Computed values

r2SCAN+U run on Mn₂RaF₆ [No. 162] finished: principal component of the electric field gradient at the radium site = -9.07 ×10²¹ V/m², asymmetry parameter of the electric field gradient at Ra = 0.00, principal component of the electric field gradient at the manganese site = 0.56 ×10²¹ V/m², asymmetry parameter of the electric field gradient at Mn = 0.00, Mn NQCC (absolute value) = 4.44 MHz, frequency of the uppermost Mn NQR line = 1.33 MHz
r2SCAN+rVV10 run on cubic CoSi₂(111)/tetragonal LuPO₄(110) stack finished: d_min (film–substrate) = 1.82 Å, interface dipole potential = 0.81 eV
DD-RSH-CAM run on Ca₃Ge₂P₄ [No. 14], point defect Se_P, atomic position 4e: 0.0, 0.56, 0.75 finished: ε(+/0) − Ev = 1.43 eV, donor ionization energy (+/0) = 0.04 eV, acceptor ionization energy (0/-) = 1.46 eV, Ec − ε(0/-) = 0.01 eV
r2SCAN+rVV10 run on C₁₂H₁₆ClCuN₄O₅ [No. 2] finished: per-atom electron population of the occupied N(2p) states = 3.3, centre of gravity of the occupied N 2p states with respect to the top of the valence band = -5.10 eV, per-atom electron population of the occupied H(1s) states = 0.7, centre of gravity of the occupied H 1s states with respect to the top of the valence band = -5.18 eV, per-atom electron population of the occupied Cu(3d) states = 9.6, centre of gravity of the occupied Cu 3d states with respect to the top of the valence band = -0.95 eV
r2SCAN run on (115)-oriented Pd₁₃MgCa₂Si₂ surface [No. 99] finished: surface energy per unit area = 1.36 J m-2
MACE-MPA-0 (machine-learned potential) run on Pt₅MnSb [No. 123] finished: bulk modulus B = 189 GPa
r2SCAN run on sulvanite copper niobium selenide [No. 215] finished: asymmetry parameter of the electric field gradient at Se = 0.00
optB88-vdW run on Mo₂Ti [No. 227] finished: lowest q = 0 optical phonon frequency ν_opt (minus sign if imaginary) = 147.6 cm^-1